Calculated properties

r2SCAN with HSE06 band edges gives the V_O defect in ordered Sr0.75Ca0.25O in Cmmm (lattice site 4i, frac. coords [0, 0.26, 0]) (remark: further charges may be stable) a zero-phonon line for electron capture in charge state +2 of 2.49 eV, a Franck-Condon shift dFC for capture of an electron by a center of charge +2 of 0.81 eV, a mean phonon energy ħω for electron capture at q = +2 of 44 meV, a lower bound on the HR factor for electron capture at charge +2 of 18.4, a classical barrier for electron capture by multiphonon emission at a center of charge +2 of 0.88 eV and an emission peak energy for radiative electron capture in charge state +2 of 1.68 eV.

r2SCAN with HSE06 band edges predicts that the Th_Ca defect in ekanite (Ca2ThSi8O20) (remark: further charges may be stable) has a ZPL energy for hole capture by the +1 charge state of 5.37 eV, a ⟨ħω⟩ (h⁺ capture, initial q = +1) of 73 meV, a vertical emission energy for radiative hole capture by the +1 state of 4.20 eV and an emission FWHM at 300 K for hole capture in charge state +1 of 0.73 eV.

r2SCAN with HSE06 band edges predicts that the F_O defect in ordered Hf0.25Zr0.75O2 in P1 (at (0.34, 0.36, 0.4), Wyckoff 1a) has a ZPL energy for hole capture by the 0 charge state of 4.93 eV, a lattice reorganization energy λ (h⁺ capture, initial q = 0) of 0.78 eV, a ⟨ħω⟩ (h⁺ capture, initial q = 0) of 70 meV, a lower bound on the Huang–Rhys factor S for hole capture in charge state 0 of 11.2, a classical barrier for nonradiative hole capture in charge state 0 of 5.49 eV and a vertical emission energy for radiative hole capture by the 0 state of 4.15 eV.

DD-RSH-CAM gives the Be_C defect in 4H-SiC in P6_3mc (at (0, 0, 0.19), Wyckoff 2a) (remark: further charges may be stable) a ZPL energy for hole capture by the -1 charge state of 1.87 eV, a lattice reorganization energy λ (h⁺ capture, initial q = -1) of 0.40 eV, a ⟨ħω⟩ (h⁺ capture, initial q = -1) of 83 meV, a lower bound on the Huang–Rhys factor S for hole capture in charge state -1 of 4.8, a classical barrier for nonradiative hole capture in charge state -1 of 1.36 eV and a vertical emission energy for radiative hole capture by the -1 state of 1.47 eV.